Within DFT (r2SCAN), N_i in Ga2Mg4Nd in Cmmm (remark: 4f moments left out) is found to have an E_bind (single N interstitial) of 1.36 eV, a relaxation volume of one N interstitial of 0.7 Å³ and a total magnetic moment of the cell with one extra N atom relative to the pristine cell of 0.00 Bohr magnetons.